Calculated properties

Task: estimate the DFT-PBEsol result for AgAuF₄ (I4/mcm).
Answer: cell volume 347.8 Å³, number of formula units Z 4 and volume per atom 14.49 Å³

Q: What does DFT (LDA) give for AlBSb₂ (R3m)?
A: The cell volume (hexagonal axes, 12 atoms) is 273.1 Å³.

Task: estimate the DFT-r2SCAN result for CsRbLi2Mg2O4 (Cm).
Answer: cell volume 292.8 Å³ and number of atoms in the cell 20

Q: What does DFT-PBEsol give for Nb₃CN₂ (Immm)?
A: The cell volume is 128.3 Å³, the number of atoms in the cell is 12 and the volume per atom is 10.69 Å³.

Task: estimate the DFT (LDA) result for Cs₂Pb₂I₂Cl₃Br (Amm2).
Answer: cell volume 731.2 Å³, number of atoms in the cell 20 and volume per atom 36.56 Å³

Task: estimate the DFT-PBE result for Pd₃La₃TlGa₂ (P-6).
Answer: cell volume 210.9 Å³, number of formula units Z 1 and volume per atom 23.43 Å³

Task: estimate the DFT-r2SCAN result for Sr₂CoN₂ (I4/mmm).
Answer: cell volume (10 atoms) 185.5 Å³

Q: What does DFT-PBEsol give for Ta₂Pd (Fmmm)?
A: The cell volume is 197.2 Å³ and the number of formula units Z is 4.

Q: What does DFT-PBEsol give for Y₅Ru₂O₁₂ (C2/m)?
A: The cell volume (38 atoms) is 488.7 Å³ and the volume per atom is 12.86 Å³.

Q: What does DFT-HSE06 give for BaSrGe4O6 (Amm2)?
A: The cell volume is 417.7 Å³ and the number of formula units Z is 2.

Q: What does DFT-r2SCAN give for Pd₄Au₅ (I4/mmm)?
A: The cell volume is 293.6 Å³ and the number of atoms in the cell is 18.

Q: What does DFT-PBE give for SrTiO3 (P4mm)?
A: The cell volume (Z = 1) is 61.61 Å³.

Task: estimate the HSEsol result for D022 VNi₃ (I4/mmm).
Answer: cell volume 83.65 Å³, number of formula units Z 2 and volume per atom 10.46 Å³

Q: What does vdW-DF3-opt2 give for LaY₂C₄ (C2/m)?
A: The cell volume is 253.0 Å³ and the number of atoms in the cell is 14.

Q: What does DFT-r2SCAN give for Ti₆AlSn (P-6m2)?
A: The cell volume (Z = 1) is 138.0 Å³.

Task: estimate the Stillinger-Weber (force field) result for Cd₃Hg₃S₄Te₂ (P3m1).
Answer: cell volume (12 atoms) 330.2 Å³